Simulation summary

| Formula | Symmetry | System | Functional | Hole density-of-states effective mass (HSE06) [m0] |
|---|---|---|---|---|
| Hf3SnO8 | P2 | carriers: holes | HSE06 with spin-orbit coupling where it matters, at 300 K | 5.76 |
| arsenopyrite-type FeSbS | - | - | HSE06 with spin-orbit coupling where it matters, at 300 K | 1.32 |